r2SCAN+rVV10 gives TlAgHgBr4 in P2_1/m, monoclinic an energy above the convex hull of 52 meV per atom, a cohesive energy (E_coh) of 2.33 eV atom⁻¹, a ρ_calc of 6.71 g/cm³ and a formation energy E_f calculated with spin–orbit coupling (SOC) of -0.562 eV atom⁻¹.
r2SCAN predicts that YTa3O9 in P1, triclinic has an energy above the convex hull of 46 meV per atom, a cohesive energy (E_coh) of 7.39 eV atom⁻¹, a ρ_calc of 7.30 g/cm³ and a formation energy E_f calculated with spin–orbit coupling (SOC) of -3.262 eV atom⁻¹.
r2SCAN+rVV10 predicts that Rb2LiPS4 in P-1, triclinic has an energy above the convex hull of 14 meV per atom, a cohesive energy (E_coh) of 3.57 eV atom⁻¹ and a ρ_calc of 2.74 g/cm³.
r2SCAN gives β-C2S in P2_1/c, monoclinic an energy above the convex hull of 14 meV per atom, a cohesive energy (E_coh) of 6.20 eV atom⁻¹ and a ρ_calc of 3.33 g/cm³. Experimentally, Ca2SiO4 (P21/c) has a density of 3.27 g/cm³ (form I, monoclinic).
r2SCAN+rVV10 gives Ba5P2O2 in Fmmm, orthorhombic an energy above the convex hull of 30 meV per atom, a cohesive energy (E_coh) of 4.60 eV atom⁻¹ and a ρ_calc of 4.65 g/cm³.
r2SCAN+rVV10 gives B2 caesium chloride an energy above the convex hull of 0.0 meV per atom, a cohesive energy (E_coh) of 3.39 eV atom⁻¹ and a ρ_calc of 4.10 g/cm³. As measured, it has a cohesive energy of 153.1 kcal/mol and a density of 3.97 g/cm³ (288 to 298 K).
r2SCAN+rVV10 predicts that Na2LaScTe4 in P2/m, monoclinic has an energy above the convex hull of 29 meV per atom, a cohesive energy (E_coh) of 4.09 eV atom⁻¹, a ρ_calc of 4.89 g/cm³ and a formation energy E_f calculated with spin–orbit coupling (SOC) of -1.491 eV atom⁻¹.
r2SCAN+rVV10 predicts that chromium antimony triselenide in Pnma, orthorhombic has an energy above the convex hull of 0.0 meV per atom, a cohesive energy (E_coh) of 3.52 eV atom⁻¹, a ρ_calc of 5.80 g/cm³ and a formation energy E_f calculated with spin–orbit coupling (SOC) of -0.581 eV atom⁻¹.
r2SCAN gives YZnInS3 in Cmcm, orthorhombic an energy above the convex hull of 96 meV per atom, a cohesive energy (E_coh) of 4.16 eV atom⁻¹ and a ρ_calc of 4.12 g/cm³.
r2SCAN+rVV10 gives C7H6AgN5 in P21/c an energy above the convex hull of 246 meV per atom, a cohesive energy (E_coh) of 4.94 eV atom⁻¹ and a ρ_calc of 2.39 g/cm³.
r2SCAN gives SrZrN2 in P4/nmm an energy above the convex hull of 0.0 meV per atom, a cohesive energy (E_coh) of 5.83 eV atom⁻¹ and a ρ_calc of 5.05 g/cm³.
r2SCAN predicts that RaTcF6 in R-3m has an energy above the convex hull of 0.0 meV per atom, a cohesive energy (E_coh) of 4.75 eV atom⁻¹, a ρ_calc of 5.68 g/cm³ and a formation energy E_f calculated with spin–orbit coupling (SOC) of -3.118 eV atom⁻¹.
r2SCAN predicts that InAs3O9 in Cc has an energy above the convex hull of 22 meV per atom, a cohesive energy (E_coh) of 4.18 eV atom⁻¹ and a ρ_calc of 4.20 g/cm³.
r2SCAN+rVV10 predicts that MnMo2Se4S2 in Cc, monoclinic has an energy above the convex hull of 96 meV per atom, a cohesive energy (E_coh) of 4.32 eV atom⁻¹ and a ρ_calc of 5.88 g/cm³.
r2SCAN+U gives SrCrF5 in P2_12_12_1, orthorhombic an energy above the convex hull of 0.0 meV per atom and a ρ_calc of 4.20 g/cm³.
r2SCAN+rVV10 predicts that Ba3GeO in I4/mcm has an energy above the convex hull of 9 meV per atom, a cohesive energy (E_coh) of 4.27 eV atom⁻¹ and a ρ_calc of 5.47 g/cm³.
r2SCAN gives Li2Mg5H12 in C2/m, monoclinic an energy above the convex hull of 68 meV per atom, a cohesive energy (E_coh) of 2.33 eV atom⁻¹ and a ρ_calc of 1.41 g/cm³.
r2SCAN+rVV10 gives C12H14O4S in P2_1, monoclinic an energy above the convex hull of 202 meV per atom, a cohesive energy (E_coh) of 4.78 eV atom⁻¹ and a ρ_calc of 1.47 g/cm³.
r2SCAN+rVV10 gives CsAsS in C2/m, monoclinic an energy above the convex hull of 50 meV per atom, a cohesive energy (E_coh) of 3.16 eV atom⁻¹ and a ρ_calc of 4.10 g/cm³.
r2SCAN gives ScTaRh2Sb2 in Pmn2_1, orthorhombic an energy above the convex hull of 0.0 meV per atom, a cohesive energy (E_coh) of 5.57 eV atom⁻¹, a ρ_calc of 9.34 g/cm³ and a formation energy E_f calculated with spin–orbit coupling (SOC) of -0.904 eV atom⁻¹.
r2SCAN+rVV10 predicts that CsCdIrBr6 in P312 has an energy above the convex hull of 61 meV per atom, a cohesive energy (E_coh) of 3.01 eV atom⁻¹, a ρ_calc of 4.71 g/cm³ and a formation energy E_f calculated with spin–orbit coupling (SOC) of -0.940 eV atom⁻¹.
r2SCAN+U predicts that FeTiSbO6 in P42nm has an energy above the convex hull of 6 meV per atom, a ρ_calc of 5.44 g/cm³ and a formation energy E_f calculated with spin–orbit coupling (SOC) of -2.219 eV atom⁻¹.
r2SCAN+rVV10 gives C7H4N4O3Zn in P2_1/c, monoclinic an energy above the convex hull of 140 meV per atom, a cohesive energy (E_coh) of 5.29 eV atom⁻¹ and a ρ_calc of 2.29 g/cm³.
r2SCAN predicts that Ca3MgO4 in Pmmm, orthorhombic has an energy above the convex hull of 85 meV per atom, a cohesive energy (E_coh) of 5.49 eV atom⁻¹ and a ρ_calc of 3.40 g/cm³.
r2SCAN+rVV10 predicts that Ag5AlCl8 in I-4m2, tetragonal has an energy above the convex hull of 102 meV per atom, a cohesive energy (E_coh) of 3.06 eV atom⁻¹ and a ρ_calc of 3.64 g/cm³.
r2SCAN+rVV10 predicts that UTeBr in Pmmn, orthorhombic has an energy above the convex hull of 99 meV per atom, a cohesive energy (E_coh) of 4.63 eV atom⁻¹, a ρ_calc of 6.55 g/cm³ and a formation energy E_f calculated with spin–orbit coupling (SOC) of -1.251 eV atom⁻¹.
r2SCAN+rVV10 gives K3Np2PuSe6 in C2/m, monoclinic an energy above the convex hull of 0.0 meV per atom, a cohesive energy (E_coh) of 4.53 eV atom⁻¹, a ρ_calc of 6.00 g/cm³ and a formation energy E_f calculated with spin–orbit coupling (SOC) of -1.780 eV atom⁻¹.
r2SCAN predicts that Li2Be2S3 in C2/c, monoclinic has an energy above the convex hull of 52 meV per atom, a cohesive energy (E_coh) of 4.10 eV atom⁻¹ and a ρ_calc of 2.06 g/cm³.
r2SCAN+rVV10 gives Cs2GaAcI6 in C2/m, monoclinic an energy above the convex hull of 95 meV per atom, a cohesive energy (E_coh) of 3.19 eV atom⁻¹, a ρ_calc of 4.47 g/cm³ and a formation energy E_f calculated with spin–orbit coupling (SOC) of -1.464 eV atom⁻¹.
r2SCAN+rVV10 gives Rb2Cd2PdBr8 in C2/m, monoclinic an energy above the convex hull of 36 meV per atom, a cohesive energy (E_coh) of 2.77 eV atom⁻¹ and a ρ_calc of 4.85 g/cm³.
r2SCAN+rVV10 gives AgHgPaBr6 in P-31c, trigonal an energy above the convex hull of 74 meV per atom, a cohesive energy (E_coh) of 3.27 eV atom⁻¹, a ρ_calc of 4.85 g/cm³ and a formation energy E_f calculated with spin–orbit coupling (SOC) of -1.081 eV atom⁻¹.
r2SCAN+rVV10 gives C26H22Br2N2O4 in P-1, triclinic an energy above the convex hull of 229 meV per atom, a cohesive energy (E_coh) of 5.09 eV atom⁻¹ and a ρ_calc of 1.75 g/cm³.